First-principles data

Formula  Space group  Case  Theory  Remark  Calculated minimum direct energy gap [eV]
(101) Rb2TeBr6 surface  I4/m, No. 87  film 12.4 angstroms in thickness  HSEsol  -  3.003
ordered LiTlS0.5Te1.5  C2, No. 5  -1% biaxial strain parallel to (001)  evGW@r2SCAN  -  1.669
CuHg2BS4  I-4  (100) surface, 5.4 Å film  HSE12+SOC  -  3.367
K2LiSb  F-43m  -  GW (G0W0 from HSE06)  -  2.135
Pb2Hf7O16  R-3  +5.4% shear strain between [1-100] and [0001]  MN12-SX  -  4.795
Ba6MoWO12  R-3  +2% biaxial strain in the (10-10) plane  DD-PBE0  -  4.603
WAlO4  C2/m  +2.4% biaxial strain in the (001) plane  r2SCAN0  -  3.322
TeO3  R-3c  -  MN12-SX  -  3.254
MgSc2HfN4  P2/m, No. 10  [100] axis strained uniaxially by +1%  r2SCAN-L  doubtful: the gap is so narrow that the bands may be crossed or inverted  0.049
SnTiO3  P21/m, No. 11  +2.4% biaxial strain parallel to (010)  r2SCAN+rVV10  -  2.472
Ga4Al3P2As5  Imm2, No. 44  under 2 GPa  DFT-HSE06  -  2.067
ordered Mg0.4Cd0.2Zn0.4Te  Imm2, No. 44  -  r2SCAN+D3(BJ)  -  1.948